RbPaSe₂Cl (P2₁/m) by r2SCAN+rVV10 → energy above the convex hull 45 meV per atom, cohesive energy 4.73 eV atom⁻¹, ρ 4.97 g/cc, heat of formation with spin-orbit effects included -1.848 eV atom⁻¹
Pa₂IBr₈ (C2/m) by r2SCAN+rVV10 → energy above the convex hull 80 meV per atom, cohesive energy 3.94 eV atom⁻¹, ρ 4.57 g/cc, heat of formation with spin-orbit effects included -1.490 eV atom⁻¹
Ra5Po4S (Immm) by r2SCAN+rVV10 → energy above the convex hull 38 meV per atom, cohesive energy 3.95 eV atom⁻¹, ρ 7.11 g/cc, heat of formation with spin-orbit effects included -1.753 eV atom⁻¹
CuInSiTe₄ (I4̄) by r2SCAN+rVV10 → energy above the convex hull 18 meV per atom, cohesive energy 3.31 eV atom⁻¹, ρ 5.51 g/cc, heat of formation with spin-orbit effects included -0.215 eV atom⁻¹
C₆H₁₈O₆P₃RuS₆ (C2/c) by r2SCAN+rVV10 → energy above the convex hull 155 meV per atom, cohesive energy 4.06 eV atom⁻¹, ρ 2.00 g/cc
C₂₂H₃₀FeO₄ (P1̄) by r2SCAN+rVV10 → energy above the convex hull 149 meV per atom, cohesive energy 4.70 eV atom⁻¹, ρ 1.43 g/cc
CsPdPaTe₃ (P2₁/m) by r2SCAN+rVV10 → energy above the convex hull 9 meV per atom, cohesive energy 4.28 eV atom⁻¹, ρ 6.70 g/cc, heat of formation with spin-orbit effects included -1.029 eV atom⁻¹
TiAt2 (P-3m1) by r2SCAN+rVV10 (remark: One compound that might be among its lowest competing phases, Ti7At16 (structure by analogy, space group Pnnm, with 46 atoms in its primitive cell), went uncalculated, so the energy above the hull may be too low) → energy above the convex hull 0.0 meV per atom
Dy₂GeO₅ (C2/c) by r2SCAN meta-GGA (remark: 4f levels left out) → energy above the convex hull 2 meV per atom, ρ 7.09 g/cc
MgO (P63mc) by r2SCAN meta-GGA → energy above the convex hull 135 meV per atom, cohesive energy 5.11 eV atom⁻¹, ρ 2.82 g/cc; vs lab value: MgO (magnesia, Fm-3m): density = 3.58 g/cm³; MgO (phase not stated): cohesive energy = 5.2 eV per atom (atomization enthalpy at 298 K, from measured heats, thermochemical cycle)
Rb₂HgV₂O₇ (R3̄m) by r2SCAN meta-GGA → energy above the convex hull 57 meV per atom, cohesive energy 4.73 eV atom⁻¹, ρ 4.12 g/cc, heat of formation with spin-orbit effects included -2.126 eV atom⁻¹
TlYVCl₆ (P3̄1c) by r2SCAN+U+rVV10 → energy above the convex hull 41 meV per atom, ρ 3.51 g/cc, heat of formation with spin-orbit effects included -1.926 eV atom⁻¹
Ba₃SiI₂ (Fddd) by r2SCAN+rVV10 → energy above the convex hull 0.0 meV per atom, cohesive energy 3.74 eV atom⁻¹, ρ 4.43 g/cc, heat of formation with spin-orbit effects included -1.336 eV atom⁻¹
Rb₂MnBr₄ (I4/mmm) by r2SCAN+U+rVV10 → energy above the convex hull 10 meV per atom, ρ 3.82 g/cc
C16H20FNO2 (P1) by r2SCAN+rVV10 → energy above the convex hull 181 meV per atom, cohesive energy 4.76 eV atom⁻¹, ρ 1.37 g/cc
Au₂SeBr₆ (C2/c) by r2SCAN+rVV10 → energy above the convex hull 88 meV per atom, cohesive energy 2.22 eV atom⁻¹, ρ 5.90 g/cc, heat of formation with spin-orbit effects included -0.070 eV atom⁻¹
MgCdTe2 (I-42d) by r2SCAN+rVV10 → energy above the convex hull 3 meV per atom, cohesive energy 2.81 eV atom⁻¹, ρ 4.79 g/cc, heat of formation with spin-orbit effects included -0.762 eV atom⁻¹
Tl3PrDy2Te6 (C2/m) by r2SCAN+rVV10 (remark: 4f levels left out) → energy above the convex hull 3 meV per atom, ρ 7.35 g/cc, heat of formation with spin-orbit effects included -1.201 eV atom⁻¹
Dy₂(SO₃)₂(SO₄)·2H₂O (C2/c) by r2SCAN meta-GGA (remark: 4f levels left out) → energy above the convex hull 29 meV per atom, ρ 4.19 g/cc
BaV13O18 (P1) by r2SCAN+U → energy above the convex hull 2 meV per atom, ρ 5.24 g/cc
Li₂LaCeO₂Se₂ (P4mm) by r2SCAN meta-GGA → energy above the convex hull 0.0 meV per atom, cohesive energy 5.39 eV atom⁻¹, ρ 5.34 g/cc
Dy3ReO7 (C2221) by r2SCAN meta-GGA (remark: 4f levels left out) → energy above the convex hull 25 meV per atom, ρ 9.04 g/cc, μ_net without 4f moments 0.00 μB per formula unit
C₇H₁₆N₂O (P2₁2₁2) by r2SCAN+rVV10 → energy above the convex hull 56 meV per atom, cohesive energy 4.27 eV atom⁻¹, ρ 1.17 g/cc
In2GeF6 (Fm-3m) by r2SCAN meta-GGA → energy above the convex hull 171 meV per atom, cohesive energy 3.87 eV atom⁻¹, ρ 4.47 g/cc
gallium orthoniobate (Pnc2) by r2SCAN meta-GGA → energy above the convex hull 22 meV per atom, cohesive energy 5.98 eV atom⁻¹, ρ 5.89 g/cc
KIr₂F₁₁ (I4/mcm) by r2SCAN meta-GGA → energy above the convex hull 17 meV per atom, cohesive energy 3.66 eV atom⁻¹, ρ 4.40 g/cc, heat of formation with spin-orbit effects included -1.917 eV atom⁻¹
C₆H₈ClN₃O₂ (P2₁/c) by r2SCAN+rVV10 → energy above the convex hull 409 meV per atom, cohesive energy 4.46 eV atom⁻¹, ρ 1.66 g/cc
C6H12O12·2H2O (P-1) by r2SCAN+rVV10 → energy above the convex hull 124 meV per atom, cohesive energy 4.36 eV atom⁻¹, ρ 2.01 g/cc
lithium selenate (R3̄) by r2SCAN meta-GGA → energy above the convex hull 0.0 meV per atom, cohesive energy 4.00 eV atom⁻¹, ρ 2.99 g/cc
C₁₃H₁₁NS₂ (P1̄) by r2SCAN+rVV10 → energy above the convex hull 260 meV per atom, cohesive energy 4.97 eV atom⁻¹, ρ 1.48 g/cc
Tl₃Ce₂PrS₆ (C2/m) by r2SCAN+rVV10 (remark: 4f levels left out) → energy above the convex hull 0.0 meV per atom, ρ 6.04 g/cc, M_tot (excl. Pr 4f) 2 μB per formula unit
Ac₃PtO₆ (P2/m) by r2SCAN meta-GGA → energy above the convex hull 0.0 meV per atom, cohesive energy 6.24 eV atom⁻¹, ρ 9.58 g/cc, heat of formation with spin-orbit effects included -2.914 eV atom⁻¹